* V-W compound V₃W₂ in Fmmm, #69: r2SCAN meta-GGA cell volume per atom 14.2 Å³/atom
* Sc-Pd-Zn-Ga compound ScPd₂ZnGa₂ in P3̄m1, #164: r2SCAN meta-GGA D(EF) 0.45 per eV per atom
* Ta₂Nb₂C₃ (tantalum niobium carbide) in C2/m, #12: r2SCAN meta-GGA elastic constant C11 456 GPa, elastic constant C12 187 GPa, elastic constant C13 170 GPa, elastic constant C22 476 GPa, elastic constant C23 129 GPa, elastic constant C33 503 GPa
* Zr3Mn2Ag in P4/mmm: r2SCAN meta-GGA avg. Bader charge (Zr) 0.90 e, avg. Bader charge (Mn) -0.81 e, avg. Bader charge (Ag) -1.08 e
* Ba4PtTe in R-3m, ion: Te, by: vacancy, directions: 1: r²SCAN+rVV10 (on a learned potential's structures, which DFT didn't relax again where its forces were small, with any size correction from that potential's own relaxations) V_Te hopping barrier E_mig for the easiest percolating pathway 1.08 eV
* CuBa₄NaC₂O₁₀ in I4̄2m, #121, V_{O}× (site 1 of 3), relative to the pure elements, supercell of 36 atoms: MS-B86bl (remark: doubtful: it includes the strain energy of another functional's geometry) ΔEf 4.38 eV
* V-Cu compound V₃Cu₂ in I4/mmm, #139, under 3 GPa: HSE06 hybrid DFT calculated band gap 0.00 eV
* KIrS₂ (potassium iridium sulfide) in R3m, #160: TASK average electron effective mass 0.57 m0
* Rh-Pd-Pt-Sn compound RhPdPtSn in Pmmm, #47: r2SCAN meta-GGA D(EF) 0.96 per eV per atom
* TcK₂Br₄Cl₂ in C2/m, #12: r²SCAN+SOC Br orbital moment for magnetization along [0.84 0 1] 0.001 μ_B, Cl orbital moment for magnetization along [0.84 0 1] 0.001 μ_B
* Mo-Rh-Co compound Mo₂RhCo in Pmmm, #47, +1.2% uniaxial strain parallel to [001]: HSE06 hybrid DFT lowest zone-center optical phonon frequency (negative if imaginary) 146.1 cm^-1
* La-Ru-Pd compound La₃RuPd₂ in P4/mmm, #123: r2SCAN meta-GGA La 5d PDOS per atom integrated over occupied states 2.1, occupied La 5d band center relative to the Fermi level -2.36 eV, La 4f PDOS per atom integrated over occupied states 0.2, occupied La 4f band center relative to the Fermi level -1.97 eV, Ru 4d PDOS per atom integrated over occupied states 7.4, occupied Ru 4d band center relative to the Fermi level -1.76 eV